Simulation summary

crystal	symmetry	system	theory	remark	result
double perovskite MoZnSr2O6	I4/m, tetragonal	H in an interstitial position (H_{i}), in the growth that favours it most	r²SCAN with HSE06 band edges	further charges may be stable	defect formation energy ΔH_D,q (q = +1, E_F = E_V) -1.84 eV; defect formation energy ΔH_D,q (q = 0, E_F = E_V) 1.21 eV
beta-Lu2Si2O7	-	As substitutional on Si (AsSi), in the growth that favours it most	r²SCAN with HSE06 band edges	-	defect formation energy ΔH_D,q (q = +1, E_F = E_V) -2.21 eV; defect formation energy ΔH_D,q (q = 0, E_F = E_V) 1.95 eV; defect formation energy ΔH_D,q (q = -1, E_F = E_V) 5.40 eV; defect formation energy ΔH_D,q (q = -2, E_F = E_V) 11.89 eV; defect formation energy ΔH_D,q (q = -3, E_F = E_V) 17.39 eV
InSiTe	R-3m	Si vacancy, in the growth that favours it most	r²SCAN+rVV10 with HSE06 band edges	further charges may be stable	defect formation energy ΔH_D,q (q = -1, E_F = E_V) 1.54 eV; defect formation energy ΔH_D,q (q = -2, E_F = E_V) 1.92 eV
ZnCdTe2	R3m, rhombohedral	F substitutional on Te (FTe), site 3a at 0 0 0.13, in the growth that favours it most	r²SCAN+rVV10 with HSE06 band edges	-	defect formation energy ΔH_D,q (q = +1, E_F = E_V) 0.85 eV; defect formation energy ΔH_D,q (q = 0, E_F = E_V) 2.47 eV; defect formation energy ΔH_D,q (q = -1, E_F = E_V) 2.98 eV; defect formation energy ΔH_D,q (q = -2, E_F = E_V) 4.88 eV; defect formation energy ΔH_D,q (q = -3, E_F = E_V) 6.84 eV